With r²SCAN+rVV10 with HSE06 band edges, we obtain for a Ge self-interstitial (Geᵢ) in K₂GeAs₂ (space group Ibam) (in the growth that favours it most) a formation energy at the VBM for charge state +3 of 1.38 eV, a formation energy at the VBM for charge state +2 of 0.71 eV, a formation energy at the VBM for charge state +1 of 1.04 eV, a formation energy at the VBM for charge state 0 of 1.70 eV, a formation energy at the VBM for charge state -1 of 2.78 eV and a formation energy at the VBM for charge state -2 of 4.44 eV. With DFT-r2SCAN, we obtain for Ti5FeSb3 (space group P63/mcm) a DOS(EF) of 0.70 per eV per atom. With r²SCAN+rVV10, we obtain for InRbBr₆ (space group P1) a me* at 26° from [101̄] of 0.37 mₑ and a me* at 14° from [11̄0] of 33 mₑ. With DFT-HSE06, we obtain for Si on Ga's site next to a vacancy of As in zinc-blende GaAs (space group F-43m) (remark: Si_Ga–v_As(-1) can rearrange into a lower defect; Si_Ga–v_As can rearrange into a lower defect; shallow levels aren't counted) a q_min (most negative stable charge) of -1 e.